Simulation summary

Calculations on C4H12CuN2O6 [C2/c] with vdW-DF-C09 (remark: other calculations of this phase find no net moment) yield a net magnetic moment of 1.0 μB/formula unit.

With HSE06 hybrid DFT, we obtain for TbMoB4 [Pbam] (remark: 4f moments left out) a net magnetic moment of 0.00 μB/formula unit.

Calculations on GeCrF6 [#148] with HSE06 hybrid DFT (remark: another spin order may be lower) yield a net magnetic moment of 4.0 μB/formula unit.

Calculations on Na2BaSi2O6 [#4] with r2SCAN meta-GGA yield a net magnetic moment of 0.00 μB/formula unit.

With r2SCAN+rVV10, we obtain for Sc3BO6 [Pnma] a net magnetic moment of 0.00 μB/formula unit.

Calculations on KHf2AsSe3 [#2] with r2SCAN meta-GGA yield a net magnetic moment of 0.00 μB/formula unit.

With DFT (PBEsol), we obtain for Fe5Co3 [C2/m] a net magnetic moment of 17.82 μB/formula unit.

Calculations on SrLa5Al8Th2O24 [#115] with r2SCAN meta-GGA yield a net magnetic moment of 0.00 μB/formula unit.

Calculations on Sc2O2S [#164] with r2SCAN meta-GGA yield a net magnetic moment of 0.00 μB/formula unit.

With r2SCAN meta-GGA, we obtain for SrFeB [#129] (remark: other calculations of this phase find no net moment) a net magnetic moment of 1.05 μB/formula unit.

Calculations on BaY3(BO3)4 [R32] with r2SCAN meta-GGA yield a net magnetic moment of 1.0 μB/formula unit.

With r2SCANh, we obtain for CuGeON [#26] a net magnetic moment of 0.00 μB/formula unit.

Calculations on CaMnBi2 [#129] with DFT (PBEsol) (remark: not the ground state) yield a net magnetic moment of 3.61 μB/formula unit.

With r2SCAN meta-GGA, we obtain for Na2SiO3 [#36] a net magnetic moment of 0.00 μB/formula unit.

With HSE06+D3, we obtain for Cu2BI5 [#5] a net magnetic moment of 0.00 μB/formula unit.

Calculations on h-MgO [#194] with r2SCAN+rVV10 yield a net magnetic moment of 0.00 μB/formula unit.